Crystal & Space group & Method & Result \\
\hline
YI$_{3}$ & P6$_{3}$/m, hexagonal & DFT (r2SCAN) & volume of the conventional unit cell 376.2 Å³; number of formula units Z 2 \\
W3Co2Al & P-1 & DFT (r2SCAN) & volume of the conventional unit cell (Z = 12) 977.0 Å³; volume per atom 13.57 Å³ \\
BaGa(BO$_{3}$)F$_{2}$ & P6$_{3}$/m, hexagonal & DFT (r2SCAN) & volume of the conventional unit cell (16 atoms) 199.0 Å³; volume per atom 12.44 Å³ \\
TiCd & P4/nmm, tetragonal & DFT (PBEsol) & volume of the conventional unit cell 72.70 Å³; number of formula units Z 2; volume per atom 18.18 Å³ \\
SrPtP$_{6}$ & C2/m, monoclinic & DFT (PBEsol) & volume of the conventional unit cell (Z = 2) 333.2 Å³ \\
Ca$_{2}$AgBiS$_{4}$ & P2/m, monoclinic & DFT (r2SCAN) & volume of the conventional unit cell (8 atoms) 183.6 Å³; volume per atom 22.95 Å³ \\
CuGaI$_{4}$ & I$\bar{4}$, tetragonal & PET-OMAD-S (machine-learned potential) & volume of the conventional unit cell (12 atoms) 422.5 Å³ \\
SrNiZnGe$_{2}$ & F222, orthorhombic & DFT (PBEsol) & volume of the conventional unit cell 361.8 Å³; number of atoms in the cell 20 \\